DFT-PBE gives LiCr(CN₂)₂ (#15) a total magnetic moment of 0.00 μB per formula unit.
DFT (r2SCAN) predicts that Ta₂BS₂ (#164) has a total magnetic moment of 0.00 μB per formula unit.
HSE03 gives Ir₃Ni (#166) a total magnetic moment of 1.01 μB per formula unit.
DFT (r2SCAN) predicts that NaFe₂As₂ (#139) has a total magnetic moment of 0.00 μB per formula unit.
DFT (r2SCAN) predicts that RbTi₁₀Nb₅Tl₂PbSn₄ (#12) has a total magnetic moment of 0.00 μB per formula unit.
DFT (r2SCAN) predicts that ZrVN (#129) has a total magnetic moment of 0.00 μB per formula unit.
r2SCAN+rVV10 gives CaPbI4 (C2/m) a total magnetic moment of 0.00 μB per formula unit.
DFT (r2SCAN) predicts that BaLaSn (#139) has a total magnetic moment of 0.00 μB per formula unit.
OFR2 predicts that CaVS₃ (#62) (remark: another spin order may be lower) has a total magnetic moment of 1.0 μB per formula unit.
r2SCAN+D3 gives Ba₃Ir (#193) (remark: the magnetic order is undecided) a total magnetic moment of 0.27 μB per formula unit.
DFT (r2SCAN) gives TiVO₃ (#221) (remark: not the ground state) a total magnetic moment of 3.0 μB per formula unit.
DFT (r2SCAN) gives NaGaOSe (#160) a total magnetic moment of 0.00 μB per formula unit.
vdW-DF-C09 predicts that FeCo₈ (#139) has a total magnetic moment of 15.51 μB per formula unit.
r2SCAN+U gives Ni2GaOF5 (Pmn21) a total magnetic moment of 0.00 μB per formula unit.
r2SCAN+rVV10 predicts that Ba₄PdAs₂ (#166) has a total magnetic moment of 0.00 μB per formula unit.
r2SCAN+U gives PbV₆O₁₁ (#12) a total magnetic moment of 10.00 μB per formula unit.
DFT-PBE predicts that CsMgBi (#129) has a total magnetic moment of 0.00 μB per formula unit.
DFT (r2SCAN) predicts that Ca₇Pb₆La₂Ge₆Si₃O₃₄ (#6) has a total magnetic moment of 0.00 μB per formula unit.
DFT (r2SCAN) predicts that Li₃Ni₇Zn₂B₆ (#21) has a total magnetic moment of 0.00 μB per formula unit.
DFT (r2SCAN) gives ScMgGa (#63) a total magnetic moment of 0.23 μB per formula unit.
DFT (r2SCAN) predicts that BaBi₂O₆ (#162) has a total magnetic moment of 0.00 μB per formula unit.
DFT-PBE gives V₁₁ReB₈ (#10) a total magnetic moment of 0.00 μB per formula unit.
DFT (r2SCAN) gives Fe₃Rh₄Si (#139) a total magnetic moment of 12.6 μB per formula unit.
r2SCAN+U predicts that CdNiO₂ (#166) has a total magnetic moment of 0.00 μB per formula unit.